Calculated properties

Ti2Ag (I4/mmm, No. 139)
functional: r2SCAN+D3
cell volume V: 100.2 Å³
number of formula units Z: 2

ordered Ba0.5Ca0.5 (P6_3/mmc, No. 194)
functional: MS-B86bl
cell volume V: 218.6 Å³
number of atoms in the cell: 4

TaCoIrNi (Pmmm, No. 47)
functional: DFT-LDA
cell volume V (4 atoms): 50.03 Å³

ZrZn3 (P63/mmc)
functional: r²SCAN
cell volume V: 128.1 Å³
number of atoms in the cell: 8
volume per atom: 16.01 Å³

cubic perovskite SrMnO3
functional: r2SCAN+U
cell volume V (5 atoms): 54.80 Å³
volume per atom: 10.96 Å³

In5P2As3 (Imm2, No. 44)
functional: PET-OMat-S (machine-learned potential)
cell volume V: 566.5 Å³
number of formula units Z: 2

HfMoWTiO8 (Pm, No. 6)
functional: SevenNet-0 (machine-learned potential)
remark: doubtful: it relaxed to a cell whose proportions differ from the given one's by over 8%
cell volume V: 145.8 Å³
number of formula units Z: 1

BaW2TeO9 (P21)
functional: r²SCAN
cell volume V (26 atoms): 367.4 Å³

PdSnSe3 (C2/m, No. 12)
functional: rVV10
cell volume V: 545.8 Å³
number of atoms in the cell: 20

MgCdSn2O4 (P4mm, No. 99)
functional: rev-vdW-DF2
cell volume V: 141.3 Å³
number of formula units Z: 1

ScB4 (P4/mbm, No. 127)
functional: GGA-PBEsol
cell volume V: 185.2 Å³
number of formula units Z: 4

ferroelectric LiNbO3
functional: r²SCAN
cell volume V (hexagonal axes): 316.7 Å³
number of formula units Z: 6